DFT results

| crystal | symmetry | system | theory | remark | result | lab value |
|---|---|---|---|---|---|---|
| Mg2Ga2Te5 | P-3m1 | at 300 K | r2SCAN+rVV10 | - | κ_L along a 3.9 W/m-K; κ_L,b 3.9 W/m-K; κ_L along c 0.80 W/m-K | - |
| ZrAs2O7 | C2/c | at 300 K | r²SCAN | - | phonon thermal conductivity (κ_ph) 4.8 W/m-K; lattice contribution to thermal conductivity in the isotopically pure limit 4.8 W/m-K; phonon thermal conductivity for a grain size of 100 nm 3.4 W/m-K; lattice heat diffusivity 2.3 mm²/s; volumetric specific heat at constant volume 2.08 MJ/(m³ K); heat-capacity-weighted anharmonic linewidth-to-frequency ratio in percent 1.8 | - |
| Al2TeO6 | #136 | for T = 600 K | r²SCAN | - | phonon thermal conductivity (κ_ph) 14 W/m-K; lattice contribution to thermal conductivity in the isotopically pure limit 14 W/m-K; phonon thermal conductivity for a grain size of 100 nm 9.5 W/m-K; lattice heat diffusivity 3.6 mm²/s; volumetric specific heat at constant volume 3.82 MJ/(m³ K); heat-capacity-weighted anharmonic linewidth-to-frequency ratio in percent 1.5 | - |
| β-CsBiS2 | - | for T = 300 K | r2SCAN+rVV10 | - | κ_L along a 0.31 W/m-K; κ_L,b 0.50 W/m-K; κ_L along c 0.50 W/m-K | - |
| LaAuSn | #216 | for T = 600 K | r²SCAN | - | phonon thermal conductivity (κ_ph) 1.1 W/m-K; lattice contribution to thermal conductivity in the isotopically pure limit 1.1 W/m-K; phonon thermal conductivity for a grain size of 100 nm 0.75 W/m-K; lattice heat diffusivity 0.76 mm²/s; volumetric specific heat at constant volume 1.46 MJ/(m³ K); heat-capacity-weighted anharmonic linewidth-to-frequency ratio in percent 5.4 | - |
| Sm2SiO4Se | #57 | for T = 600 K | r²SCAN | - | κ_L along a 1.4 W/m-K; κ_L,b 2.0 W/m-K; κ_L along c 1.3 W/m-K | - |
| Nb3Si2 | #127 | for T = 600 K | r²SCAN | metallic, and in good metals electrons carry most of the heat; by r2SCAN, their part is 16 W/(m K) at 300 K; the lattice part leaves out scattering by electrons, so may be too high | κ_L along a 8.6 W/m-K; κ_L,b 8.6 W/m-K; κ_L along c 11 W/m-K | - |
| MgGeB2O6 | C2/c | at 600 K | r²SCAN | - | κ_L along a 7.3 W/m-K; κ_L,b 5.8 W/m-K; κ_L along c 6.8 W/m-K | - |
| Cs2NaAsO4 | #11 | for T = 300 K | r²SCAN | - | phonon thermal conductivity (κ_ph) 0.84 W/m-K; lattice contribution to thermal conductivity in the isotopically pure limit 0.84 W/m-K; phonon thermal conductivity for a grain size of 100 nm 0.72 W/m-K; lattice heat diffusivity 0.47 mm²/s; volumetric specific heat at constant volume 1.77 MJ/(m³ K); heat-capacity-weighted anharmonic linewidth-to-frequency ratio in percent 6.5 | - |
| beta-Sr2SiO4 | P21/c | at 600 K | r²SCAN | - | κ_L along a 1.1 W/m-K; κ_L,b 1.5 W/m-K; κ_L along c 1.1 W/m-K | - |
| HfNiGe | F-43m | at 300 K | r²SCAN | - | phonon thermal conductivity (κ_ph) 20 W/m-K; lattice contribution to thermal conductivity in the isotopically pure limit 21 W/m-K; phonon thermal conductivity for a grain size of 100 nm 8.6 W/m-K; lattice heat diffusivity 8.4 mm²/s; volumetric specific heat at constant volume 2.35 MJ/(m³ K); heat-capacity-weighted anharmonic linewidth-to-frequency ratio in percent 0.55 | - |
| CdInSbSe | #160 | for T = 600 K | r2SCAN+rVV10 | - | κ_L along a 2.5 W/m-K; κ_L,b 2.5 W/m-K; κ_L along c 2.4 W/m-K | - |
| RbGd2CuS4 | #63 | for T = 600 K | r²SCAN | - | κ_L along a 2.0 W/m-K; κ_L,b 1.1 W/m-K; κ_L along c 1.3 W/m-K | - |
| MnGe2O6 | #136 | for T = 300 K | r2SCAN+U | - | κ_L along a 33 W/m-K; κ_L,b 33 W/m-K; κ_L along c 46 W/m-K | - |
| Ba3AlS4Br | #62 | for T = 600 K | r2SCAN+rVV10 | - | κ_L along a 0.50 W/m-K; κ_L,b 0.59 W/m-K; κ_L along c 0.52 W/m-K | - |
| johachidolite CaAlB3O7 | - | for T = 300 K | r²SCAN | - | phonon thermal conductivity (κ_ph) 10 W/m-K; lattice contribution to thermal conductivity in the isotopically pure limit 10 W/m-K; phonon thermal conductivity for a grain size of 100 nm 7.1 W/m-K; lattice heat diffusivity 3.7 mm²/s; volumetric specific heat at constant volume 2.68 MJ/(m³ K); heat-capacity-weighted anharmonic linewidth-to-frequency ratio in percent 1.4 | - |
| Nb2O5 | P212121 | at 600 K | r²SCAN | - | κ_L along a 1.9 W/m-K; κ_L,b 1.4 W/m-K; κ_L along c 1.8 W/m-K | - |
| Mg2Al4Si5O18 | Cccm | at 300 K | r²SCAN | - | κ_L along a 5.3 W/m-K; κ_L,b 6.6 W/m-K; κ_L along c 8.8 W/m-K | thermal conductivity = 4 W/(m K) (cordierite, 298 to 573 K), thermal conductivity = 2.5 W/(m K) (cordierite, 298 K) |
| Sr2(CN2)Cl2 | #12 | for T = 600 K | r²SCAN | - | phonon thermal conductivity (κ_ph) 2.0 W/m-K; volumetric specific heat at constant volume 1.77 MJ/(m³ K); heat-capacity-weighted anharmonic linewidth-to-frequency ratio in percent 5.6 | - |
| CuZnF4 | C2/c | at 300 K | r²SCAN | - | phonon thermal conductivity (κ_ph) 2.7 W/m-K; lattice contribution to thermal conductivity in the isotopically pure limit 2.7 W/m-K; phonon thermal conductivity for a grain size of 100 nm 2.3 W/m-K; lattice heat diffusivity 0.88 mm²/s; volumetric specific heat at constant volume 3.11 MJ/(m³ K); heat-capacity-weighted anharmonic linewidth-to-frequency ratio in percent 4.3 | - |
| L12 MnNi3 | Pm-3m | at 600 K | r²SCAN | metallic, and in good metals electrons carry most of the heat; by PBEsol, their part is 130 W/(m K) at 300 K; the lattice part leaves out scattering by electrons, so may be too high | phonon thermal conductivity (κ_ph) 15 W/m-K; lattice contribution to thermal conductivity in the isotopically pure limit 16 W/m-K; phonon thermal conductivity for a grain size of 100 nm 13 W/m-K; lattice heat diffusivity 4.2 mm²/s; volumetric specific heat at constant volume 3.62 MJ/(m³ K); heat-capacity-weighted anharmonic linewidth-to-frequency ratio in percent 1.2 | - |
| magnesium manganese(III) oxide (MgMn2O4) | #88 | for T = 300 K | r2SCAN+U | - | κ_L along a 15 W/m-K; κ_L,b 15 W/m-K; κ_L along c 17 W/m-K | - |
| CrNb2O6 | #15 | for T = 600 K | r2SCAN+U | - | κ_L along a 2.2 W/m-K; κ_L,b 2.6 W/m-K; κ_L along c 4.2 W/m-K | - |
| Dy3GaS6 | #36 | for T = 600 K | r²SCAN | - | κ_L along a 1.8 W/m-K; κ_L,b 1.4 W/m-K; κ_L along c 1.9 W/m-K | - |